{"compound": "K5BaI6", "space_group": "C2/m", "method": "r2SCAN+rVV10", "plasma frequency ωp [eV]": 1.84, "root-mean-square Fermi velocity [×10⁵ m/s]": 3.59, "bulk resistivity × electron mean free path [×10⁻¹⁶ Ω m²]": 54.2, "ωp,min [eV]": 1.75, "ħω_p (max) [eV]": 1.97, "product of bulk resistivity and mean free path (ρ0λ) along the optimal axis [×10⁻¹⁶ Ω m²]": 47.4}
{"compound": "Hf2ScSr3O9", "space_group": "P-3m1", "method": "hybrid DFT (HSE06)", "calculated energy gap for one spin direction [eV]": 5.94}
{"compound": "amorphous As27Te73", "method": "r2SCAN with HSE06's shift", "remark": "a learned potential made the glass", "n (λ = 1550 nm)": 4.617}
{"compound": "LiMg4V3O12", "space_group": "I-42d", "method": "DFT (r2SCAN)", "modulus of rigidity (G) [GPa]": 55.5, "Young's modulus of elasticity [GPa]": 144, "Poisson ratio (ν)": 0.29, "ρ_calc [g cm⁻³]": 3.37, "bulk modulus B [GPa]": 112, "elastic anisotropy (universal index)": 0.21}
{"compound": "Hf3Cu2Zn7", "space_group": "R-3m", "method": "DFT (r2SCAN)", "formation energy from the elements [eV per atom]": -0.23}
{"compound": "zirconium dioxide", "space_group": "Pca2_1", "system": "sheared by +1.2% between the [001] and [010] axes", "method": "DFT-PBEsol", "minimum optical phonon frequency ω_min at the Γ point (imaginary modes negative) [cm⁻¹]": 123.7, "average high-frequency dielectric constant": 5.523, "directionally averaged long-wavelength refractive index": 2.350, "expt.": "unstrained ZrO2 (phase not stated): electronic permittivity = 4.8 (from refractive index squared), refractive index = 2.148 (at 633 nm, bulk)"}
{"compound": "FeB-type MnB", "space_group": "Pnma", "method": "DFT (r2SCAN)", "1D u_rms(Mn) at 298 K [Å]": 0.049, "1D u_rms(B) at 298 K [Å]": 0.061}
{"compound": "A15 V3Ge", "system": "Rh_V center, 1 out of 24", "method": "r2SCAN+SOC", "energy of substitution [eV]": -1.05}
{"compound": "Cu2LaMg", "space_group": "R-3m", "method": "MS-B86bl", "V/N [A^3/atom]": 20.8}
{"compound": "ZrMgY", "space_group": "Pmmn", "method": "DFT (r2SCAN)", "formation energy from the elements [eV per atom]": 0.03}
{"compound": "Au3Mg5", "space_group": "P6_3/mcm", "method": "DFT (r2SCAN)", "worst-axis ρ0λ [×10⁻¹⁶ Ω m²]": 17.3}
{"compound": "Sr4PtN", "space_group": "C2/c", "method": "DFT (r2SCAN)", "spectral position of the reflectivity minimum [nm]": 400, "reflectance at the dip minimum [%]": 25}
{"compound": "Zn7S2Se2Te3", "space_group": "R3m", "method": "DFT (r2SCAN)", "V/N [A^3/atom]": 24.2}
{"compound": "Si(111)–Y3Si5 interface, with Mg segregated at the interface", "method": "r2SCAN with HSE06 band edges", "remark": "this method failed its lab check", "electron Schottky barrier [eV]": 0.35, "hole Schottky barrier [eV]": 0.77}
{"compound": "Ca6N2Se3", "space_group": "R-3c", "method": "DFT (r2SCAN)", "mean on-site interatomic force constant (IFC) for Ca [N/m]": 101, "mean on-site interatomic force constant (IFC) for N [N/m]": 140, "mean on-site interatomic force constant (IFC) for Se [N/m]": 72}
{"compound": "Ba4SeS5", "space_group": "Cm", "method": "DFT (r2SCAN)", "ρ_calc [g cm⁻³]": 4.324, "mean nearest-neighbor separation [Å]": 2.755, "cell parameter a [Å]": 8.914, "b lattice parameter [Å]": 8.298, "c [Å]": 8.189, "angle between the a and c axes of the conventional cell [degrees]": 90.62}
{"compound": "Mg2Sr2As3", "space_group": "C2/m", "method": "r2SCAN + SOC", "remark": "The undoped crystal's own electrons and holes change the coefficient by 10 μV/K or more up to 10¹⁸ per cm³ at 600 K and up to 10¹⁹ at 900 K, and the second set's often at heavier doping and lower temperature too. Those values hang on the gap, and on giving electrons and holes the same relaxation time. r2SCAN usually makes a gap too narrow. HSE06 gives these bands a gap of 1.00 eV", "electrical conductivity per relaxation time σ/τ of the undoped material at 600 K [×10¹⁸ per Ω m s]": 0.0083, "electrical conductivity per relaxation time σ/τ of the undoped material at 900 K [×10¹⁸ per Ω m s]": 0.12}
{"compound": "CrMnCoO4", "space_group": "Imma", "method": "hybrid DFT (HSE06)", "calculated bandgap energy [eV]": 2.92}
{"compound": "Sn3Ga4InBa2", "space_group": "P-4m2", "method": "DFT (r2SCAN)", "Fermi-level DOS projected onto Ba 5d orbitals (per eV per Ba atom)": 0.25, "Fermi-level DOS projected onto In 5s orbitals (per eV per In atom)": 0.11, "Fermi-level DOS projected onto In 5p orbitals (per eV per In atom)": 0.27, "Fermi-level DOS projected onto Ga 4s orbitals (per eV per Ga atom)": 0.076, "Fermi-level DOS projected onto Ga 4p orbitals (per eV per Ga atom)": 0.20, "Fermi-level DOS projected onto Sn 5s orbitals (per eV per Sn atom)": 0.048}
{"compound": "Ti2TaAl5", "space_group": "Pmm2", "method": "DFT (r2SCAN)", "room-temperature resistivity [uOhm cm]": 17.7}
{"compound": "Sc11Si10", "space_group": "I4/mmm", "system": "(101) surface, ending in Sc over Sc, Si and 2 Si", "method": "DFT (r2SCAN)", "electron work function [eV]": 2.77}
{"compound": "zinc hexafluorotitanate", "space_group": "R-3", "system": "at T = 300 K", "method": "DFT (r2SCAN)", "lattice contribution to the thermal conductivity along a within one grain of size 100 nm [W/m-K]": 2.8, "intragrain lattice thermal conductivity along b for a grain size of 100 nm [W/m-K]": 2.8, "phonon thermal conductivity in the c direction inside one 100 nm grain [W/m-K]": 3.6}
{"compound": "Sn2CuIrMg4", "space_group": "P-6m2", "method": "DFT-PBEsol", "formation energy from the elements [eV per atom]": -0.27}
{"compound": "β-bismuth tetratitanate(1 1 0) surface", "system": "Bi termination above O, from the bulk band edges", "method": "hybrid DFT (HSE06)", "surface ionization potential (IP) [eV]": 6.85}